Calculated properties

gadolinium orthoferrite (GdFeO3) (Pnma, no. 62) by LDA (remark: the same as without the splitting, since it is a metal in LDA) => highest phonon at Γ with LO-TO splitting 630 cm⁻¹